DFT results

Cu2CoI4 in Fmm2 (+2.25% biaxial strain in the (001) plane) was studied in HSE06, where its calculated electronic band gap equals 2.43 eV.

Within r2SCAN+rVV10, Li<sub>3</sub>NpTe<sub>8</sub>Y<sub>3</sub> in R-3m is found to have an energy above the convex hull of 39 meV/atom, a cohesive energy per atom of 4.28 eV per atom, a volumetric mass density of 5.64 g/cm3 and a heat of formation with spin-orbit effects included of -1.419 eV per atom.

CoFeTiZn in Pmmm was studied in r2SCAN, where its mean Bader charge on titanium atoms equals 1.29 e, its mean Bader charge on iron atoms equals -0.35 e, its mean Bader charge on cobalt atoms equals -0.65 e and its mean Bader charge on zinc atoms equals -0.28 e.

Within r2SCAN, the (0 1 0) face of AlNTi<sub>3</sub> in Cmcm is found to have a surface formation energy of 2.38 J/m2.

Within r2SCAN+rVV10, ZrO(C<sub>2</sub>O<sub>4</sub>) (zirconyl oxalate) in R-3m is found to have a calculated smallest direct band-gap energy E<sub>g</sub>,dir of 2.66 eV.

SrCO<sub>3</sub> (strontium carbonate) in P2<sub>1</sub>/m was studied in r2SCAN, where its frequency of the highest phonon mode equals 1556 cm^-1, its highest Γ-point LO phonon wavenumber equals 1556 cm^-1, its phonon band centre equals 520 cm^-1, its Debye temperature from the mean phonon frequency equals 998 K, its largest frequency gap in the phonon band structure equals 374 cm^-1 and its zero-point vibrational energy (ZPVE) equals 96.7 meV/atom.

As<sub>2</sub>BiO<sub>10</sub>Ta in Fmm2 (under 8 GPa pressure) was studied in SevenNet-0 (machine-learned potential), where its average volume per atom equals 11.8 Å3/atom.

Within PBEsol, Ag<sub>3</sub>AuSeTe in R3 (-1.6% isotropic strain within the (0001) plane) (remark: without LO-TO splitting) is found to have a highest-frequency Γ mode without LO–TO splitting of 188 cm^-1.